First-principles data

| compound | space group | functional | remark | maximum zone-center phonon frequency (no LO-TO splitting) [cm⁻¹] |
|---|---|---|---|---|
| Ca2Au2Ga3Al | Cm | SevenNet-0 (machine-learned potential) | without LO-TO splitting | 249 |
| cubic HfRuRhGa | #216 | DFT-PBEsol | without LO-TO splitting | 214 |
| tetragonal ScAgO | #129 | MACE-MPA-0 (machine-learned potential) | without LO-TO splitting | 476 |
| In6AlSb7 | I-4m2 | PET-MAD-S 1.6 (machine-learned potential) | without LO-TO splitting | 302 |